Simulation summary

## CrSrN2 (#64)
DFT-r2SCAN results
resistivity times mean free path along worst axis: 391 ×10⁻¹⁶ Ω m²

## Co4MnTi5 (#123)
DFT-r2SCAN results
resistivity times mean free path along worst axis: 21.9 ×10⁻¹⁶ Ω m²
spin polarisation of current: 47 %

## Y6Ge2SiSe3 (#12)
r2SCAN+rVV10 results
resistivity times mean free path along worst axis: 78.2 ×10⁻¹⁶ Ω m²

## Ga6Ir5 (#71)
DFT-r2SCAN results
resistivity times mean free path along worst axis: 31.3 ×10⁻¹⁶ Ω m²

## Bi4Mg2ScBa2 (#12)
r2SCAN+rVV10 results
resistivity times mean free path along worst axis: 328 ×10⁻¹⁶ Ω m²

## TaLa5N6 (#12)
DFT-r2SCAN results
resistivity times mean free path along worst axis: 24.8 ×10⁻¹⁶ Ω m²

## Zn4PtSc5 (#123)
DFT-r2SCAN results
resistivity times mean free path along worst axis: 16.7 ×10⁻¹⁶ Ω m²

## Pt5HfMg4 (#123)
DFT-r2SCAN results
resistivity times mean free path along worst axis: 14.1 ×10⁻¹⁶ Ω m²

## SnRhRu2Sc4 (#166)
DFT-r2SCAN results
resistivity times mean free path along worst axis: 22.9 ×10⁻¹⁶ Ω m²

## AuY (#63)
DFT-r2SCAN results
resistivity times mean free path along worst axis: 18.1 ×10⁻¹⁶ Ω m²

## Au8PdMg2 (#12)
DFT-r2SCAN results
resistivity times mean free path along worst axis: 14.1 ×10⁻¹⁶ Ω m²

## CaPtCd (Pnma)
DFT-r2SCAN results
resistivity times mean free path along worst axis: 19.5 ×10⁻¹⁶ Ω m²

## Mn3CoNi12 (P4/mmm)
DFT-r2SCAN results
resistivity times mean free path along worst axis: 14.5 ×10⁻¹⁶ Ω m²
spin polarisation of current: 70 %

## In4Ti2Hf3 (#12)
DFT-r2SCAN results
resistivity times mean free path along worst axis: 46.5 ×10⁻¹⁶ Ω m²

## ZrScY2O (#123)
DFT-r2SCAN results
resistivity times mean free path along worst axis: 21.3 ×10⁻¹⁶ Ω m²

## Pt2CrSe6 (C2/m)
r2SCAN+rVV10 results
resistivity times mean free path along worst axis: 54.6 ×10⁻¹⁶ Ω m²
spin polarisation of current: 23 %

## Ir2MnNb (#123)
DFT-r2SCAN results
resistivity times mean free path along worst axis: 15.3 ×10⁻¹⁶ Ω m²

## Y2SrSe3 (#71)
r2SCAN+rVV10 results
resistivity times mean free path along worst axis: 21.4 ×10⁻¹⁶ Ω m²

## Au4CeSi2 (#65)
DFT-r2SCAN results
resistivity times mean free path along worst axis: 17.0 ×10⁻¹⁶ Ω m²
spin polarisation of current: -8 %

## BiPd6Sb2 (#189)
DFT-r2SCAN results
resistivity times mean free path along worst axis: 13.7 ×10⁻¹⁶ Ω m²

## Rh3RuLa2 (#194)
DFT-r2SCAN results
resistivity times mean free path along worst axis: 40.2 ×10⁻¹⁶ Ω m²

## Fe5Sc2SiB2 (#55)
DFT-r2SCAN results
resistivity times mean free path along worst axis: 43.4 ×10⁻¹⁶ Ω m²

## Ca2FePt4Ge3 (P-4m2)
DFT-r2SCAN results
resistivity times mean free path along worst axis: 35.2 ×10⁻¹⁶ Ω m²
spin polarisation of current: 46 %

## GaPd14Te (#38)
DFT-r2SCAN results
resistivity times mean free path along worst axis: 15.7 ×10⁻¹⁶ Ω m²

## Fe2Se3 (#12)
DFT-r2SCAN results
resistivity times mean free path along worst axis: 158 ×10⁻¹⁶ Ω m²
spin polarisation of current: 79 %

## GaInCa3 (#63)
DFT-r2SCAN results
resistivity times mean free path along worst axis: 23.9 ×10⁻¹⁶ Ω m²

## BiGaPd6 (#123)
DFT-r2SCAN results
resistivity times mean free path along worst axis: 42.0 ×10⁻¹⁶ Ω m²

## Zr6IrGe2 (P-62m)
DFT-r2SCAN results
resistivity times mean free path along worst axis: 22.4 ×10⁻¹⁶ Ω m²

## AlMgBa2Te5 (#36)
r2SCAN+rVV10 results
resistivity times mean free path along worst axis: 129 ×10⁻¹⁶ Ω m²

## PdCaBN (#129)
DFT-r2SCAN results
resistivity times mean free path along worst axis: 217 ×10⁻¹⁶ Ω m²

## W5Ta6Ge (#71)
DFT-r2SCAN results
resistivity times mean free path along worst axis: 16.2 ×10⁻¹⁶ Ω m²

## Al2Pd5Y (#139)
DFT-r2SCAN results
resistivity times mean free path along worst axis: 35.0 ×10⁻¹⁶ Ω m²